First-principles data

Crystal	Symmetry	Case	experiment	Theory	Remark	Result
tetragonal BaIr2GeP	I4mm, tetragonal	-	-	r2SCAN	-	C11 218 GPa; C12 82.7 GPa; C13 53.2 GPa; C33 107 GPa; C44 34.3 GPa; C66 105 GPa
monoclinic K6I3Br2Cl	C2/m, monoclinic	-	-	r2SCAN+rVV10	-	ΔE_hull 11 meV atom⁻¹; cohesion energy 3.06 eV per atom; density 2.96 g/cm^3; ΔEf with SOC -1.869 eV per atom
UHTe2	R3m	-	-	HSE06	-	theoretical min. direct gap 0.87 eV
triclinic C2F6Hg2O6Se2	P-1, triclinic	pressure: 1.5 GPa	-	r2SCAN+D4	doubtful	harmonic mean of the directional hole effective masses 3.209 m0
orthorhombic HgSO4	Pmn21, orthorhombic	-	formation enthalpy -707.5 kJ/mol, or -1.222 eV/atom (298 K)	r2SCAN+rVV10	-	formation energy -1.19 eV per atom
monoclinic Ba2YWO6	C2/m, monoclinic	-	-	r2SCAN+U	-	average second-order on-site IFC of Ba atoms 87 N/m; average second-order on-site IFC of Y atoms 263 N/m; average second-order on-site IFC of W atoms 521 N/m; average second-order on-site IFC of O atoms 165 N/m
Pr2Pt3Si5	Ibam	-	-	r2SCAN	-	imaginary part of the interband dielectric function at 0.5 eV 53; imaginary part of the interband dielectric function at 0.75 eV 39; imaginary part of the interband dielectric function at 1 eV 31; imaginary part of the interband dielectric function at 1.25 eV 27; imaginary part of the interband dielectric function at 1.5 eV 21; imaginary part of the interband dielectric function at 2 eV 18
cubic ZrRh3B	Pm-3m, cubic	-	-	r2SCAN	-	imaginary part of the interband dielectric function at 3 eV 36; imaginary part of the interband dielectric function at 5 eV 11